Simulation summary

Q: What does r2SCAN with HSE06 band edges give for a selenium interstitial in rhombohedral calcium magnesium selenide (CaMgSe2) (R-3m, No. 166) (in the growth that favours it most)?
A: The defect formation energy E^f for a mid-gap Fermi level is 2.40 eV.

Task: estimate the GW (G₀W₀@r2SCAN) result for Cs4KCuO2S (P4/mmm).
Answer: calculated direct band gap 2.076 eV

Q: What does r2SCAN+U+rVV10 give for Al2TiCl8 (C2/c)?
A: The DOS effective mass md* of the conduction band is 13 mₑ, the effective DOS Nc (T = 300 K) is 1.1e+21 cm^-3, the splitting between the lowest CB and the next like-spin CB is 0.84 eV, the effective hole mass is 35 mₑ, the valence-band density-of-states effective mass is 17 mₑ and the valence band effective density of states Nv at 300 K is 1.7e+21 cm^-3.

Q: What does r2SCAN meta-GGA give for orthorhombic ScHfNi2Al4 intermetallic (Amm2, No. 38)?
A: The width of the hyperbolic frequency range is 0.06 eV and the mean ε2 over 800–2500 nm (interband only, no Drude term) is 30.

Task: estimate the r2SCAN+U result for monoclinic lithium manganese chloride (Li3MnCl6) (P2_1/c, No. 14).
Answer: number of electrons in occupied 3d states per Mn atom 5.0, barycentre of the filled part of the Mn 3d band referenced to the valence band edge Ev -3.54 eV, number of electrons in occupied 3p states per Cl atom 5.6 and barycentre of the filled part of the Cl 3p band referenced to the valence band edge Ev -1.74 eV

Task: estimate the r2SCAN meta-GGA result for the (111) surface of monoclinic Mo7CrTlRb7Sb8O48 (Cm, No. 8) (no spin) (remark: may be polar).
Answer: surface formation energy 0.76 J/m²

Task: estimate the r2SCAN meta-GGA result for monoclinic neodymium magnesium platinum oxide (Nd2MgPtO6) (P2_1/c, No. 14).
Answer: E_form -2.71 eV atom⁻¹

Q: What does r2SCAN with HSE06 band edges give for a substitutional germanium impurity at the phosphorus site in monoclinic CuBaSi2P3 (P2_1/m, No. 11) (site 4f at 0.38 0.55 0.25) (remark: further charges may be stable)?
A: The number of unpaired electrons in the 0 charge state is 1 and the number of unpaired electrons in the -1 charge state is 0.00.

Q: What does HSE06 hybrid DFT give for tetragonal In4ZnCdSe4S4 (P-4, No. 81)?
A: The calculated band gap is 2.18 eV.

Q: What does r2SCAN+rVV10 give for the Mössbauer hyperfine parameters of 121Sb in monoclinic Sr6Sb2AsP (P2_1/c, No. 14)?
A: The Sb IS vs. InSb is 1.17 mm/s, the Sb quadrupole coupling constant is 2.28 mm/s, the Sb-site Vzz is -5.19 ×10²¹ V/m² and the electric field gradient asymmetry η at the antimony nucleus is 0.38.

Q: What does HSE06 hybrid DFT give for half-Heusler GaLiSi?
A: The electronic dielectric constant is 16.5, the RI is 4.06, the double refraction is 0.000, the reflectivity below the band gap is 0.366 and the optical polarizability is 9.90 Å³ per formula unit.

Q: What does HSE06 hybrid DFT give for KScSe2 (R-3m)?
A: The calculated Eg (direct) is 3.10 eV, the calculated band gap including spin-orbit coupling is 2.13 eV and the calculated minimum direct band gap with spin-orbit coupling is 2.94 eV.

Q: What does r2SCAN+rVV10 give for a Pd (111) coating on MgO (110) (rock salt structure) (remark: this method failed a lab check: a work of adhesion's change between two substrates)?
A: The work of separation W_sep is 2.08 J/m², the adhesion work (no more than twice the surface energy of the metal) is 2.08 J/m² and the contact angle is 84 degrees.
As measured, Pd on MgO has a work of adhesion of 1.11 J/m² ((100) face, solid metal particles, ultrahigh vacuum, HRTEM particle shape).

Q: What does DFT (PBEsol) give for tetragonal Pd2CuIn intermetallic (P4/mmm, No. 123)?
A: The reflectance at 589 nm is 61.15 %, the index of refraction n for 589 nm light is 2.266, the extinction coefficient at 589 nm is 3.559, the index of refraction n for 193 nm light is 1.435 and the extinction coefficient at 193 nm is 1.618.

Task: estimate the r2SCAN meta-GGA result for MgBeS2 (Cm) (at 300 K).
Answer: a-axis lattice thermal conductivity of a single 100 nm grain 9.0 W m-1 K-1, b-axis κph within one 100 nm crystallite 16 W m-1 K-1 and phonon thermal conductivity in the c direction inside one 100 nm grain 10 W m-1 K-1

Task: estimate the r2SCAN+U result for rhombohedral V6Ti4RbCsO24 (R-3, No. 148).
Answer: bulk modulus 51 GPa

Q: What does r2SCAN+rVV10 give for rhombohedral InSe (0001) on top of cubic C (110)?
A: The shortest interatomic distance across the interface is 3.16 Å.

Q: What does DFT (PBEsol) give for tetragonal cesium rubidium telluride (CsRbTe) (P4/nmm, No. 129) (-1.5% biaxial strain in the (001) plane) (remark: without LO-TO splitting)?
A: The highest-frequency Γ mode without LO–TO splitting is 84 cm^-1.

Task: estimate the HSE06 hybrid DFT result for a sodium interstitial in B-Ta2O5 (C2/c, No. 15) (remark: further charges may be stable).
Answer: E(+1/0) - E_VBM 4.67 eV and donor ionization energy (+1/0) 0.03 eV

Task: estimate the rev-vdW-DF2 result for monoclinic PtZrSe2Te2 (Pm, No. 6).
Answer: average DOS within approximately ±0.4 eV of the Fermi level 0.231 states/eV per atom

Q: What does HSE06 hybrid DFT give for tetragonal calcium cobalt iridium germanide (CaCoIrGe2) (I-4m2, No. 119)?
A: The magnitude of the largest Co magnetic moment within atomic spheres is 1.57 μB.

Q: What does r2SCAN meta-GGA give for UAu2Al2 (P4/nmm)?
A: The maximum spin moment within an atomic sphere is 2.67 μB.

Q: What does r2SCAN+rVV10 give for monoclinic C13H13ClO5 (C2, No. 5)?
A: The energy above the convex hull is 221 meV/atom, the cohesive energy (E_coh) is 4.92 eV atom⁻¹ and the mass density is 1.55 g/cm3.

Task: estimate the r2SCAN meta-GGA result for SmMo6Se8 (R-3).
Answer: plasma frequency ωp 1.22 eV, Fermi velocity vF (rms) 1.45 ×10⁵ m/s, ρ·λ 52.0 ×10⁻¹⁶ Ω m², minimum plasma energy ħω_p 0.86 eV, largest intraband plasma frequency 1.72 eV and resistivity–mean free path product along the best axis 26.5 ×10⁻¹⁶ Ω m²